First-principles data

HSE run on O₀.₆₂₅Al₀.₂₅Si₀.₁₂₅ glass, substitutional Cl impurity at the O site (remark: this method failed its lab check; a learned potential made the glass; HSE06 spreads holes too much in silica; the carrier often lies away from the defect) finished: standard deviation of the (+1/0) trap level above EV among sites = 0.50 eV, standard deviation of the (0/-1) trap level above EV among sites = 1.16 eV, standard deviation of the (+1/-1) trap level above EV among sites = 0.66 eV
HSE run on Si₀.₄N₀.₄O₀.₂ glass, C at an interstitial site (remark: this method failed its lab check in oxides; a learned potential made the glass) finished: standard deviation of the (+2/+1) trap level above EV among sites = 0.44 eV, standard deviation of the (+1/0) trap level above EV among sites = 0.74 eV, standard deviation of the (0/-1) trap level above EV among sites = 0.48 eV, standard deviation of the (-1/-2) trap level above EV among sites = 0.90 eV, standard deviation of the (+2/0) trap level above EV among sites = 0.56 eV, standard deviation of the (0/-2) trap level above EV among sites = 0.49 eV
HSE run on O₀.₄₅₄₅Si₀.₃₆₃₆N₀.₁₈₁₈ glass, substitutional Nb impurity at the Si site (remark: this method failed its lab check in oxides; a learned potential made the glass; HSE06 spreads holes too much in silica) finished: standard deviation of the (+1/0) trap level above EV among sites = 0.44 eV, standard deviation of the (0/-1) trap level above EV among sites = 0.77 eV
HSE run on O₀.₆Al₀.₄ glass, substitutional Eu impurity at the Al site (remark: this method failed its lab check; a learned potential made the glass; the carrier often lies away from the defect) finished: standard deviation of the (+1/0) trap level above EV among sites = 0.25 eV
HSE run on O₀.₆La₀.₂Al₀.₂ glass, Al-on-La antisite defect (remark: this method failed its lab check; a learned potential made the glass; the carrier often lies away from the defect) finished: standard deviation of the (+1/0) trap level above EV among sites = 0.18 eV, standard deviation of the (0/-1) trap level above EV among sites = 0.35 eV
HSE run on O₀.₅₇₁₄In₀.₁₄₂₉Ga₀.₁₄₂₉Zn₀.₁₄₂₉ glass, C at an interstitial site (remark: this method failed its lab check; a learned potential made the glass; often metastable; the carrier often lies away from the defect) finished: standard deviation of the (0/-2) trap level above EV among sites = 0.22 eV
HSE run on O₀.₆₆₆₇Hf₀.₁₆₆₇Si₀.₁₆₆₇ glass, substitutional C impurity at the Si site (remark: this method failed its lab check; a learned potential made the glass; the carrier often lies away from the defect) finished: standard deviation of the (+1/0) trap level above EV among sites = 0.12 eV, standard deviation of the (0/-1) trap level above EV among sites = 0.45 eV, standard deviation of the (-1/-2) trap level above EV among sites = 0.46 eV
HSE run on O₀.₆₆₆₇Te₀.₃₃₃₃ glass, substitutional Mo impurity at the Te site (remark: this method failed its lab check; a learned potential made the glass) finished: standard deviation of the (+2/+1) trap level above EV among sites = 0.24 eV, standard deviation of the (+1/0) trap level above EV among sites = 0.37 eV, standard deviation of the (0/-1) trap level above EV among sites = 0.59 eV, standard deviation of the (+2/0) trap level above EV among sites = 0.19 eV, standard deviation of the (+1/-1) trap level above EV among sites = 0.35 eV, standard deviation of the (+2/-1) trap level above EV among sites = 0.25 eV
HSE run on Si–N glass (42.9 at.% Si and 57.1 at.% N), substitutional Pt impurity at the Si site (remark: this method failed its lab check in oxides; a learned potential made the glass; the carrier often lies away from the defect) finished: standard deviation of the (+1/0) trap level above EV among sites = 0.31 eV, standard deviation of the (+1/-1) trap level above EV among sites = 0.30 eV
HSE run on O₀.₆In₀.₄ glass, substitutional Ru impurity at the In site (remark: this method failed its lab check; a learned potential made the glass) finished: standard deviation of the (+3/+2) trap level above EV among sites = 0.16 eV, standard deviation of the (+2/+1) trap level above EV among sites = 0.25 eV
HSE run on amorphous La2Hf2O7, Ce on Hf's site (remark: this method failed its lab check; a learned potential made the glass) finished: standard deviation of the (+1/0) trap level above EV among sites = 0.19 eV, standard deviation of the (0/-1) trap level above EV among sites = 0.47 eV
HSE run on amorphous La2Si2O7, La vacancy (remark: this method failed its lab check; a learned potential made the glass) finished: standard deviation of the (-1/-2) trap level above EV among sites = 0.45 eV, standard deviation of the (-2/-3) trap level above EV among sites = 0.31 eV, standard deviation of the (-1/-3) trap level above EV among sites = 0.32 eV
HSE run on O₀.₆₂₅Al₀.₂₅Hf₀.₁₂₅ glass, H at an interstitial site (remark: this method failed its lab check; a learned potential made the glass) finished: standard deviation of the (+1/-1) trap level above EV among sites = 0.39 eV
HSE run on O₀.₆Ga₀.₄ glass, Ag at an interstitial site (remark: this method failed its lab check; a learned potential made the glass) finished: standard deviation of the (+2/+1) trap level above EV among sites = 0.35 eV
HSE run on O₀.₆La₀.₄ glass, N at an interstitial site (remark: this method failed its lab check; a learned potential made the glass) finished: standard deviation of the (+1/0) trap level above EV among sites = 0.40 eV, standard deviation of the (0/-1) trap level above EV among sites = 0.25 eV, standard deviation of the (-1/-2) trap level above EV among sites = 0.27 eV, standard deviation of the (-2/-3) trap level above EV among sites = 0.16 eV, standard deviation of the (+1/-1) trap level above EV among sites = 0.28 eV, standard deviation of the (-1/-3) trap level above EV among sites = 0.18 eV